1. GdYO2 (space group R-3m): r²SCAN interband contribution to ε2 at 3 eV 2.8, interband contribution to ε2 at 5 eV 2.2
2. Ni4MgSr (space group No. 216): r²SCAN interband contribution to ε2 at 0.5 eV 79, interband contribution to ε2 at 0.75 eV 51, interband contribution to ε2 at 1 eV 47, interband contribution to ε2 at 1.25 eV 32, interband contribution to ε2 at 1.5 eV 27, interband contribution to ε2 at 2 eV 17
3. Al3InAu4Ca2 (space group No. 115): r²SCAN interband contribution to ε2 at 0.5 eV 119, interband contribution to ε2 at 0.75 eV 71, interband contribution to ε2 at 1 eV 35, interband contribution to ε2 at 1.25 eV 22, interband contribution to ε2 at 1.5 eV 17, interband contribution to ε2 at 2 eV 16
4. La2MgSn (space group P4/mmm): r²SCAN interband contribution to ε2 at 3 eV 11, interband contribution to ε2 at 5 eV 7.3
5. Sn2Pt9Zr (space group No. 123): r²SCAN interband contribution to ε2 at 3 eV 20, interband contribution to ε2 at 5 eV 8.8
6. Sc2Si (space group P-62m): r²SCAN interband contribution to ε2 at 3 eV 12, interband contribution to ε2 at 5 eV 7.2
7. RhCa2 (space group No. 225): r²SCAN interband contribution to ε2 at 3 eV 9.0, interband contribution to ε2 at 5 eV 3.0
8. BaPtCuBi2 (space group P21/m): r2SCAN+rVV10 interband contribution to ε2 at 3 eV 13, interband contribution to ε2 at 5 eV 8.2
9. Bi2SnPt2 (space group No. 11): r2SCAN+rVV10 interband contribution to ε2 at 3 eV 13, interband contribution to ε2 at 5 eV 7.1
10. MnNbTi (space group No. 107): r²SCAN interband contribution to ε2 at 3 eV 26, interband contribution to ε2 at 5 eV 13
11. AgPd9Mg2 (space group No. 123): r²SCAN interband contribution to ε2 at 0.5 eV 116, interband contribution to ε2 at 0.75 eV 54, interband contribution to ε2 at 1 eV 31, interband contribution to ε2 at 1.25 eV 22, interband contribution to ε2 at 1.5 eV 19, interband contribution to ε2 at 2 eV 16
12. Nb4MoSb4 (space group I4/m): r²SCAN interband contribution to ε2 at 3 eV 18, interband contribution to ε2 at 5 eV 12
13. NbSc4N5 (space group No. 71): r²SCAN interband contribution to ε2 at 0.5 eV 1.8, interband contribution to ε2 at 0.75 eV 1.0, interband contribution to ε2 at 1 eV 12, interband contribution to ε2 at 1.25 eV 19, interband contribution to ε2 at 1.5 eV 17, interband contribution to ε2 at 2 eV 4.2
14. Zn4AuPdLa2 (space group No. 38): r²SCAN interband contribution to ε2 at 3 eV 12, interband contribution to ε2 at 5 eV 6.3
15. PdHf2Ge2 (space group No. 12): r²SCAN interband contribution to ε2 at 0.5 eV 61, interband contribution to ε2 at 0.75 eV 35, interband contribution to ε2 at 1 eV 25, interband contribution to ε2 at 1.25 eV 24, interband contribution to ε2 at 1.5 eV 23, interband contribution to ε2 at 2 eV 20
16. Ga3Ag3Y (space group No. 11): r²SCAN interband contribution to ε2 at 3 eV 14, interband contribution to ε2 at 5 eV 5.0
17. BiLa7 (space group No. 225): r²SCAN interband contribution to ε2 at 0.5 eV 171, interband contribution to ε2 at 0.75 eV 102, interband contribution to ε2 at 1 eV 60, interband contribution to ε2 at 1.25 eV 33, interband contribution to ε2 at 1.5 eV 25, interband contribution to ε2 at 2 eV 18
18. VHfSi (space group No. 129): r²SCAN interband contribution to ε2 at 3 eV 17, interband contribution to ε2 at 5 eV 7.9
19. Au6Pd5Sc (space group No. 71): r²SCAN interband contribution to ε2 at 3 eV 13, interband contribution to ε2 at 5 eV 5.6
20. BiTi2S (space group No. 166): r²SCAN interband contribution to ε2 at 3 eV 15, interband contribution to ε2 at 5 eV 7.5
21. PtCaBr5 (space group No. 15): r2SCAN+rVV10 interband contribution to ε2 at 0.5 eV 0.15, interband contribution to ε2 at 0.75 eV 0.03, interband contribution to ε2 at 1 eV 0.11, interband contribution to ε2 at 1.25 eV 0.39, interband contribution to ε2 at 1.5 eV 0.57, interband contribution to ε2 at 2 eV 0.96
22. Ag15Pt (space group No. 187): r²SCAN interband contribution to ε2 at 0.5 eV 71, interband contribution to ε2 at 0.75 eV 24, interband contribution to ε2 at 1 eV 12, interband contribution to ε2 at 1.25 eV 6.0, interband contribution to ε2 at 1.5 eV 4.1, interband contribution to ε2 at 2 eV 5.4
23. Ac2RhSi3 (space group Fmmm): r²SCAN interband contribution to ε2 at 3 eV 16, interband contribution to ε2 at 5 eV 8.8
24. ordered LaTe0.2S0.8 (space group No. 71): r2SCAN+rVV10 interband contribution to ε2 at 0.5 eV 26, interband contribution to ε2 at 0.75 eV 8.7, interband contribution to ε2 at 1 eV 4.4, interband contribution to ε2 at 1.25 eV 2.8, interband contribution to ε2 at 1.5 eV 2.3, interband contribution to ε2 at 2 eV 1.8